Calculated properties

With r2SCAN meta-GGA, we obtain for orthorhombic barium indium gallium silicide (Ba3InGaSi2) [Imm2] a perceptual lightness L* of 70, an a* value of 1, a CIELAB b* (+ yellow, − blue) of -3 and a CIELAB chroma C* of 3.

With r2SCAN meta-GGA, we obtain for hexagonal intermetallic TiMoIr6 [P-6m2] a perceptual lightness L* of 83, an a* value of -1, a CIELAB b* (+ yellow, − blue) of -2 and a CIELAB chroma C* of 2.